First-principles data

We ran r2SCAN meta-GGA on ZnGa14Sn [P4/mmm, tetragonal] and found that its worst-axis resistivity scaling figure of merit ρ0 × λ is 7.39 ×10⁻¹⁶ Ω m².
When SrCaCuGe2Si [Fmmm, orthorhombic] is calculated with r2SCAN meta-GGA, the worst-axis resistivity scaling figure of merit ρ0 × λ is 114 ×10⁻¹⁶ Ω m².
We ran r2SCAN meta-GGA on MgIn2 [Cmcm, orthorhombic] and found that its worst-axis resistivity scaling figure of merit ρ0 × λ is 11.9 ×10⁻¹⁶ Ω m².
When HfPdCuAl [P-6m2] is calculated with r2SCAN meta-GGA, the worst-axis resistivity scaling figure of merit ρ0 × λ is 27.3 ×10⁻¹⁶ Ω m².